Calculated properties

When Ti2ON in No. 123 is calculated with r²SCAN+DMFT at 600 K, the percentage of magnetic-ion-derived states at the poorer edge of the DMFT gap Eg, reported as 0 if Eg is zero or set by a wide band is 0.00 %.
When Mn2Ga2Sn3Si2 in No. 139 (double counting: fixed, bands: pbesol, kelvin: 600) is calculated with PBEsol+DMFT at 600 K with a fixed double counting, the percentage of magnetic-ion-derived states at the poorer edge of the DMFT gap Eg, reported as 0 if Eg is zero or set by a wide band is 0.00 %.
We ran PBEsol+DMFT at 600 K with a fixed double counting on NaCr2S4 in No. 10 and found that its percentage of magnetic-ion-derived states at the poorer edge of the DMFT gap Eg, reported as 0 if Eg is zero or set by a wide band is 0.00 %.
When LaNiO3 in No. 167 (double counting: following, kelvin: 600) is calculated with r²SCAN+DMFT at 600 K, the percentage of magnetic-ion-derived states at the poorer edge of the DMFT gap Eg, reported as 0 if Eg is zero or set by a wide band is 0.00 %.
When α-dicobalt silicide (double counting: fixed, bands: pbesol, kelvin: 600) is calculated with PBEsol+DMFT at 600 K with a fixed double counting, the percentage of magnetic-ion-derived states at the poorer edge of the DMFT gap Eg, reported as 0 if Eg is zero or set by a wide band is 0.00 %.
We ran PBEsol+DMFT at 600 K with a fixed double counting on HfCoSn in No. 189 and found that its percentage of magnetic-ion-derived states at the poorer edge of the DMFT gap Eg, reported as 0 if Eg is zero or set by a wide band is 0.00 %.
We ran r²SCAN+DMFT at 600 K on Cr2Nb13O15 in No. 12 (double counting: following, bands: r2scan, kelvin: 600) and found that its percentage of magnetic-ion-derived states at the poorer edge of the DMFT gap Eg, reported as 0 if Eg is zero or set by a wide band is 0.00 %.
We ran PBEsol+DMFT at 600 K on Mg3Mn2O5 in No. 166 (double counting: following, bands: pbesol, kelvin: 600) and found that its percentage of magnetic-ion-derived states at the poorer edge of the DMFT gap Eg, reported as 0 if Eg is zero or set by a wide band is 0.00 %.